DFT results

We ran r2SCAN on a neutral As-site vacancy (V_{As}) (site 2 of 2) in Hg2AsCl2 in C2/m, no. 12 (40-atom cell, from the pure elements) and found that its formation energy is 2.0 eV.
When a neutral Mo-site vacancy (V_{Mo}) (8-fold site) in FeMo4Ta5 in P4/mmm, no. 123 (40-atom cell, from the pure elements) is calculated with r2SCAN, the formation energy is 3.6 eV.
When a neutral Mn vacancy in WMn2Pt9 in P4/mmm (24-atom cell, from the pure elements) is calculated with PET-OMat-S (machine-learned potential), the formation energy is 1.9 eV.